Computed values

platinum digermanide (PtGe₂) (No. 14) was studied in r²SCAN, where its L* value equals 73, its colour parameter a* equals 3, its b* equals -1 and its colour coordinate C* (CIELAB) equals 3. Fe2Ni (Cmcm) was studied in r²SCAN, where its mean force-constant self-term for Fe equals 168 N/m and its mean force-constant self-term for Ni equals 140 N/m. Within r²SCAN+rVV10 with HSE06 band edges, the V_La defect in Bi₄Au₃La₃ (No. 220) (in the growth environment that most promotes this defect) is found to have an energy of formation for net charge 0 with the electron chemical potential at the VBM of 2.23 eV, an energy of formation for net charge -1 with the electron chemical potential at the VBM of 2.38 eV, an energy of formation for net charge -2 with the electron chemical potential at the VBM of 2.69 eV and an energy of formation for net charge -3 with the electron chemical potential at the VBM of 3.00 eV. NbPdAgO₄ (No. 11) was studied in r²SCAN, where its net magnetization equals 0.00 μB/atom. Within HSE, PdCdMgO₄ (No. 74) is found to have a calculated electronic band gap of 2.25 eV. Within r²SCAN, Pb₅SnSeTeS₄ (No. 6) is found to have a heat of formation of -0.58 eV/atom. Within r²SCAN, GaAgPd₂Sc₄ (No. 166) is found to have an avg. Bader vol. (Sc) of 11.5 Å^3, an avg. Bader vol. (Pd) of 26.9 Å^3, an avg. Bader vol. (Ag) of 25.3 Å^3 and an avg. Bader vol. (Ga) of 24.1 Å^3. YTl₃Cl₆ (No. 5) was studied in r²SCAN+rVV10, where its E above hull equals 76 meV/atom, its cohesive energy (E_coh) equals 3.70 eV/atom, its mass density equals 4.37 g/cm3 and its formation energy E_f calculated with spin–orbit coupling (SOC) equals -1.722 eV/atom. Within r²SCAN, Co₂Y₅Ge (No. 140) is found to have a largest sphere-integrated spin magnetic moment of 1.38 μB and an energy of the lowest competing magnetic order relative to the lowest altermagnetic order of -63 meV per magnetic atom. Within r²SCAN+rVV10, Sr₆TeSe₂S₃ (No. 12) is found to have a VB1–VB2 splitting of 0.12 eV. GaAg₂Ca₂ (No. 71) was studied in r²SCAN, where its ħω_p (intraband, unscreened) equals 4.47 eV, its lowest principal unscreened plasma frequency equals 2.90 eV, its energy of the lowest-lying plasmon equals 3.18 eV, its transparency bandwidth above the plasmon resonance equals 0.00 eV, its localized surface plasmon resonance quality factor −ε_1/ε_2 at 633 nm equals 1.2 and its solar absorptance of an opaque sample equals 30 %. Within r²SCAN, Ti₃Te (No. 223) is found to have a DOS within ~0.2 eV of E_F of 1.438 states/eV per atom.